Simulation summary

BaSrSn2F12 in R-3m, #166; PBEsol; lattice constant a: 7.387 Å; lattice constant c: 14.57 Å; density: 4.995 g/cm³; mean distance to the nearest neighbour: 2.069 Å
BaAg2SiSTe3 in Cm, #8; r2SCAN; lattice constant a: 9.141 Å; lattice constant b: 10.43 Å; lattice constant c: 6.654 Å
rock-salt CrN in Fm-3m; HSEsol; lattice constant a: 4.106 Å; vs measured: a = 4.14 Å (X-ray diffraction)